Simulation summary

When CeU₃Np₂S₆ (space group C2/m, monoclinic) is calculated with r²SCAN, the magnitude of ms(Ce) with SOC is 0.90 μB, the magnitude of ms(U) with SOC is 2.11 μB, the magnitude of ms(Np) with SOC is 3.49 μB and the total spin magnetization with SOC is 1.31 μB per formula unit.